Calculations on an O–Si defect pair (O_N–Si_B) in zinc-blende BN with r2SCAN yield a binding energy for (O_N-Si_B)[+2] from O_N[+1] + Si_B[+1] (energy cost of separating the pair) of -0.91 eV and a binding energy for (O_N-Si_B)[0] from O_N[-1] + Si_B[+1] (energy cost of separating the pair) of 1.94 eV.